Computed values

- GaAl2P3 (P3m1): GFN1-xTB (tight binding) unit cell volume (Z = 1) 130.7 Å³
- Ag4Ta3SbO12 (R-3): r2SCAN meta-GGA unit cell volume (hexagonal axes) 724.2 Å³, number of atoms in the cell 60
- Cs2K2BeBi2 (R-3m): r2SCAN meta-GGA unit cell volume (hexagonal axes) 1015 Å³, number of formula units Z 3
- intermetallic TaMoNiAl (F-43m): DFT-LDA unit cell volume 225.2 Å³, number of atoms in the cell 16, volume per atom 14.08 Å³
- IrCoAl2 (Fm-3m): r2SCAN meta-GGA unit cell volume 199.6 Å³, number of atoms in the cell 16
- CuGe2Sb3 (Cm): HSE06 hybrid DFT unit cell volume (Z = 2) 333.3 Å³, volume per atom 27.77 Å³
- hafnium indium phosphide Hf3InP (Cmcm): DFT (PBEsol) unit cell volume (20 atoms) 404.8 Å³
- Al2GaAs3 (Cmc21): DFT (PBE) unit cell volume 565.5 Å³, number of formula units Z 4, volume per atom 23.56 Å³
- rock-salt ZnO (Fm-3m): rigid-ion Morse (force field) unit cell volume 72.43 Å³, number of atoms in the cell 8
- silver aluminum sulfide AgAlS2 (P3m1): r2SCAN meta-GGA unit cell volume (Z = 1) 73.39 Å³
- In3P2As (P3m1): SevenNet-0 (machine-learned potential) unit cell volume 327.9 Å³, number of atoms in the cell 12
- Ga2AlAs2Sb (P3m1): DFT-LDA unit cell volume 289.1 Å³, number of formula units Z 2
- orthorhombic CaSiN2: r2SCAN+D4 unit cell volume (Z = 16) 765.4 Å³, volume per atom 11.96 Å³
- Ca6GeO8 (Fm-3m): r2SCAN meta-GGA unit cell volume 830.4 Å³, number of formula units Z 4
- ilmenite CoTiO3: SevenNet-0 (machine-learned potential) unit cell volume (hexagonal axes, 30 atoms) 317.6 Å³
- delafossite AgInO2 (R-3m): MACE-MPA-0 (machine-learned potential) unit cell volume (hexagonal axes, 12 atoms) 186.9 Å³
- intermetallic Cr5Rh6Zn (Immm): r2SCAN meta-GGA unit cell volume 325.2 Å³, number of formula units Z 2, volume per atom 13.55 Å³
- pyrite-type IrSe2: TM unit cell volume (12 atoms) 217.9 Å³, volume per atom 18.15 Å³
- hcp Sc (P6_3/mmc): PBE0 unit cell volume 50.06 Å³, number of atoms in the cell 2
- titanium niobium cobalt silicide TiNbCoSi2 (I-4m2): r2SCAN meta-GGA unit cell volume 152.5 Å³, number of formula units Z 2
- C10H18Br2N4S2Sn (P-1): rVV10 unit cell volume 416.6 Å³, number of formula units Z 1
- HfZr2S5Te (P1): rev-vdW-DF2 unit cell volume (Z = 1) 216.9 Å³
- intermetallic Ba4Pt (Pm-3m): r2SCAN+rVV10 unit cell volume (5 atoms) 252.6 Å³, volume per atom 50.51 Å³
- intermetallic AlGa (Cm): DFT (PBEsol) unit cell volume 527.4 Å³, number of formula units Z 12